Calculations on Hf2Ti3In2 [C2/m, no. 12] with r2SCAN meta-GGA yield a closest Ti–Ti contact distance of 2.82 angstrom, a distance between the nearest hafnium and titanium atoms of 2.95 angstrom and a distance between the nearest titanium and indium atoms of 2.95 angstrom.
Calculations on Sc2ReB6 [Pbam, no. 55] with r2SCAN meta-GGA yield an optical absorption per unit volume of a small spherical particle in water between 400 and 700 nm of 11 μm²/μm³ and an optical absorption per unit volume of a small spherical particle in water between 700 and 1350 nm of 5.2 μm²/μm³.
With rSCAN, we obtain for ordered CaSe0.5Te0.5 [R3m, no. 160] a mean atomic volume of 29.6 Å³/atom.
Calculations on silver arsenide [Pm-3m, no. 221] with r2SCAN meta-GGA yield a closest Ag–Ag contact distance of 2.92 angstrom and a distance between the nearest silver and arsenic atoms of 2.92 angstrom.
With r²SCAN with HSE06 band edges, we obtain for ErSi on 4H-SiC(000-1) (remark: this method failed its lab check; 4f levels left out) an n-type barrier height of 2.20 eV and a p-type barrier height of 0.93 eV.
With PET-OMAD-S (machine-learned potential), we obtain for LuTlSe2 [R-3m, no. 166] a mean atomic volume of 26.7 Å³/atom.
With HSE06 hybrid DFT, we obtain for SrCa2NSb [P4/mmm, no. 123] a ΔHf of -1.08 eV atom⁻¹.
Calculations on As on the Se site (As_Se) (site 2 of 5) in Nb2Mo2S3Se5 [P3m1, no. 156] (1 out of 15) with GFN1-xTB (tight binding) yield a density of states N(E) averaged over approximately EF ± 0.4 eV of 0.745 states/eV per atom.
Calculations on HgVO3 [P-1] with r²SCAN+rVV10 yield a bulk modulus B0 of 62 GPa.
Calculations on Sc2Zr4Sn3N3 [C2/c, no. 15] with r2SCAN meta-GGA yield a ⟨q_Bader⟩(Sc) of 1.56 e, a ⟨q_Bader⟩(Zr) of 1.52 e, a ⟨q_Bader⟩(Sn) of -1.07 e and a ⟨q_Bader⟩(N) of -1.99 e.
Calculations on Cs2PdPoO6 [P-3m1, no. 164] with r2SCAN meta-GGA yield an electron eff. mass (ab plane) of 3.2 mₑ and an electron effective mass along c of 4.1 mₑ.
Calculations on Ni diffusing interstitially in rock-salt magnesium oxide (q=+2, unpaired electrons: 2) with r2SCAN meta-GGA yield an energy barrier for three-dimensional migration of 0.32 eV.
Calculations on Ba2GaNbO6 [R-3m, no. 166] with r2SCAN meta-GGA yield a conduction-band density-of-states effective mass of 1.9 mₑ, an effective conduction band density of states (300 K) of 6.8e+19 cm^-3, an E_CB2 − E_CB1 of 0.19 eV, a mh of 3.4 mₑ, a mdh* of 2.9 mₑ and an effective DOS Nv (T = 300 K) of 1.3e+20 cm^-3.
With r2SCAN meta-GGA, we obtain for Ti5CuSb3 [P6_3/mcm, no. 193] an imaginary dielectric function ε2 (interband only) at 0.5 eV of 71, an imaginary dielectric function ε2 (interband only) at 0.75 eV of 42, an imaginary dielectric function ε2 (interband only) at 1 eV of 34, an imaginary dielectric function ε2 (interband only) at 1.25 eV of 25, an imaginary dielectric function ε2 (interband only) at 1.5 eV of 23 and an imaginary dielectric function ε2 (interband only) at 2 eV of 16.
Calculations on tetragonal LaOF(101) on hexagonal MoTe2(0001) with r²SCAN+rVV10 yield a work of separation (WoS) of 0.330 J m-2, a smallest cross-interface atomic separation of 3.15 angstrom and a potential step due to the interface dipole of -0.0996 eV.
Calculations on Rh5AgGa4 [P4/mmm, no. 123] with r2SCAN meta-GGA yield an optical absorption per unit volume of a small spherical particle in water between 400 and 700 nm of 16 μm²/μm³ and an optical absorption per unit volume of a small spherical particle in water between 700 and 1350 nm of 6.0 μm²/μm³.
With DFT (PBEsol), we obtain for Li2CdI4 [Cmmm, no. 65] a mean atomic volume of 30.0 Å³/atom.
Calculations on K3PbCu2F9 [P-3m1, no. 164] with HSE06 hybrid DFT yield a magnitude of the largest Cu magnetic moment within atomic spheres of 0.85 μ_B.
Calculations on BaMoTeO5F2 [P2_1/c, no. 14] with r²SCAN shifted to the HSE06 gap yield a refractive index at 589 nm in a direction 9° from the a axis of 1.97, an index of refraction along b at a wavelength of 589 nm of 2.07 and a principal refractive index at 589 nm (axis nearly normal to the ab plane) of 2.12.
Calculations on CoNiCu2(11-20) [R-3m, no. 166] (6.2 Å thick film) with HISS (remark: doubtful: the cells may be in different spin or electronic states, so their differences needn't come from the stated change) yield a density of states N(E) averaged over approximately EF ± 0.2 eV of 0.240 states/eV per atom, a spin polarisation of the electronic states near the Fermi level of -6.75 % and a highest spin magnetic moment among all atomic sites of 2.007 μ_B.
Calculations on YScH2ClI3 [P3m1, no. 156] with r²SCAN+D3(BJ) yield a ΔHf of -1.57 eV atom⁻¹.
Calculations on a missing Ga atom (v_Ga) in Ba4Ga2O7 [P2_1/c, no. 14] (4e (0.07, 0.07, 0.2)) with r²SCAN with HSE06 band edges yield a number of unpaired electrons (q = +3) of 0.00, a number of unpaired electrons (q = +2) of 1, a number of unpaired electrons (q = +1) of 0.00, a number of unpaired electrons (q = 0) of 1, a number of unpaired electrons (q = -1) of 0.00 and a number of unpaired electrons (q = -3) of 0.00.
With r2SCAN meta-GGA, we obtain for Pd4BiAs2 [P4_2/mnm, no. 136] an imaginary dielectric function ε2 (interband only) at 3 eV of 12 and an imaginary dielectric function ε2 (interband only) at 5 eV of 9.1.
Calculations on MnAl2Pd9 [P-3m1, no. 164] with DFT (PBEsol) yield a density of states N(E) averaged over approximately EF ± 0.4 eV of 0.788 states/eV per atom, a spin polarisation of the electronic states near the Fermi level of 8.17 %, a polycrystalline shear modulus in the Voigt-Reuss-Hill approximation of 60.52 GPa, an E_Hill of 163.9 GPa, an ω_max(Γ) of the simulation cell of 248.5 cm-1 and a highest spin magnetic moment among all atomic sites of 3.821 μ_B.